## CsHf12Sb4Te4 [#65]
r2SCAN+rVV10 results
magnetic moment: 0.00 μB/formula unit